Calculated properties

Compound & Symmetry & Theory & Band gap's slope at 300 K (by vibrations at a fixed lattice) [meV/K] & Band gap's zero point shift (by vibrations at a fixed lattice) [meV] & Band gap's shift at 300 K (by vibrations at a fixed lattice) [meV] \\
\hline
Ag$_3$P$_{11}$ & Cm, no. 8 & r²SCAN & -0.26 & -62 & -108 \\